First-principles data

GaIr₂Ti [Fm-3m, no. 225] | PBEsol | unit cell volume: 227.5 Å³ | number of formula units Z: 4
N₆Nb₄VZr [R3, no. 146] | r2SCAN+SOC | unit cell volume (hexagonal axes): 379.7 Å³ | number of formula units Z: 3
AgAlS₄Zn₂ [I-4, no. 82] | r2SCAN | unit cell volume (Z = 2): 325.9 Å³ | volume per atom: 20.37 Å³
CsGe₂P₃Si [Pmc2₁, no. 26] | r2SCAN+rVV10 | unit cell volume (Z = 2): 379.8 Å³
ZrTi2GeO8 [Pm] | MACE-MPA-0 (machine-learned potential) | unit cell volume (Z = 1): 216.0 Å³ | volume per atom: 18.00 Å³
CGe₂Si₄Sn [P3m1, no. 156] | GFN1-xTB (tight binding) | unit cell volume (8 atoms): 161.5 Å³
LaNi3Si2 [Imma] | PBE | unit cell volume: 356.2 Å³ | number of formula units Z: 4 | volume per atom: 14.84 Å³
TaW₄Zr [P6₃mc, no. 186] | PET-OMat-S (machine-learned potential) | unit cell volume (Z = 2): 217.6 Å³
Cd₂CuO₈V₂ [P-1, no. 2] | r2SCAN+U | unit cell volume (Z = 1): 170.0 Å³
Ag₂O₆SbTa [Fmmm, no. 69] | r2SCAN+rVV10 | unit cell volume: 631.6 Å³ | number of formula units Z: 4 | volume per atom: 15.79 Å³
CuTi₆Zn [P4/mmm, no. 123] | r2SCAN | unit cell volume: 126.9 Å³ | number of atoms in the cell: 8
In₄N₄OZn [Cmc2₁, no. 36] | r2SCAN+rVV10 | unit cell volume: 588.8 Å³ | number of formula units Z: 4 | volume per atom: 14.72 Å³